DFT-r2SCAN gives ScTaNi4Al2 (P4/mmm) (remark: metallic, and in good metals electrons carry most of the heat) a bulk over shear modulus of 2.55, a longitudinal sound speed of 5.64 km/s, a transverse sound speed of 2.86 km/s, a mean sound speed of 3.21 km/s, a Debye temperature of 402 K and a minimum lattice thermal conductivity of 1.1 W/(m K).
r²SCAN+U predicts that Fe2 O4 Y1 (C2/m, no. 12) has a bulk over shear modulus of 2.59, a longitudinal sound speed of 6.97 km/s, a transverse sound speed of 3.52 km/s, a mean sound speed of 3.95 km/s, a Debye temperature of 505 K and a minimum lattice thermal conductivity of 1.4 W/(m K).
r²SCAN+U gives Cr1 Ga1 Ni1 O4 (Imma, no. 74) a bulk over shear modulus of 2.40, a longitudinal sound speed of 7.61 km/s, a transverse sound speed of 3.94 km/s, a mean sound speed of 4.41 km/s, a Debye temperature of 607 K and a minimum lattice thermal conductivity of 1.8 W/(m K).
r²SCAN+U gives Ba1 Co2 O7 Sn2 (C2/m, no. 12) a bulk over shear modulus of 1.97, a longitudinal sound speed of 6.32 km/s, a transverse sound speed of 3.48 km/s, a mean sound speed of 3.88 km/s, a Debye temperature of 498 K and a minimum lattice thermal conductivity of 1.4 W/(m K).